Crystal  Symmetry  Case  Method  r2SCAN work of adhesion to Ni(001) [J/m2]
ReW₇C₈  P6̄m2  partner: Ni(001)  r2SCAN  4.81